BaPt<sub>2</sub>GeSi [P4/nmm]
functional: r2SCAN
shortest Pt–Si bond length: 2.52 angstrom
shortest Pt–Ge bond length: 2.61 angstrom
shortest Ba–Ge bond length: 3.34 angstrom

AlTiVO6 [P42nm]
functional: r2SCAN
shortest V–O bond length: 1.79 angstrom
shortest Al–O bond length: 1.86 angstrom
shortest Ti–O bond length: 1.88 angstrom

intermetallic LaAgAl<sub>6</sub> [P4/mmm]
functional: r2SCAN
shortest Al–Al bond length: 2.51 angstrom
shortest Ag–Al bond length: 2.64 angstrom
shortest La–Al bond length: 3.40 angstrom

Sr3AcMn2O8 [Amm2]
functional: r2SCAN+U
shortest Mn–O bond length: 1.93 angstrom
shortest Ac–O bond length: 2.48 angstrom
shortest Sr–O bond length: 2.50 angstrom

hexagonal InGaO<sub>3</sub>
functional: r2SCAN
shortest Ga–O bond length: 1.92 angstrom
shortest In–O bond length: 2.19 angstrom

C3H6N8O3 [P21/c]
functional: r2SCAN+rVV10
shortest H–O bond length: 1.00 angstrom
shortest H–N bond length: 1.01 angstrom
shortest O–N bond length: 1.29 angstrom
shortest C–N bond length: 1.31 angstrom
shortest N–N bond length: 1.31 angstrom

intermetallic Hf<sub>2</sub>TaZn [P4/mmm]
functional: r2SCAN
shortest Hf–Zn bond length: 2.88 angstrom
shortest Hf–Ta bond length: 2.97 angstrom

intermetallic Y<sub>7</sub>Co<sub>6</sub>Al<sub>7</sub> [P4/mbm]
functional: r2SCAN
shortest Co–Co bond length: 2.28 angstrom
shortest Co–Al bond length: 2.49 angstrom
shortest Y–Co bond length: 2.63 angstrom
shortest Y–Al bond length: 2.96 angstrom

Zr<sub>5</sub>Pb<sub>3</sub>Si (zirconium lead silicide) [P6<sub>3</sub>/mcm]
functional: r2SCAN
shortest Zr–Si bond length: 2.68 angstrom
shortest Zr–Zr bond length: 2.97 angstrom
shortest Zr–Pb bond length: 3.04 angstrom

intermetallic NiPt<sub>2</sub>Zn [Pmmm]
functional: r2SCAN
shortest Ni–Pt bond length: 2.63 angstrom
shortest Pt–Zn bond length: 2.66 angstrom

CsHg<sub>4</sub>I (cesium mercury iodide) [F-43m]
functional: r2SCAN
shortest Hg–Hg bond length: 3.32 angstrom
shortest Hg–I bond length: 3.94 angstrom
shortest Cs–Hg bond length: 3.95 angstrom

Mg<sub>2</sub>InTaN<sub>4</sub> (magnesium indium tantalum nitride) [I-42m]
functional: r2SCAN
shortest Ta–N bond length: 1.95 angstrom
shortest Mg–N bond length: 2.09 angstrom
shortest In–N bond length: 2.17 angstrom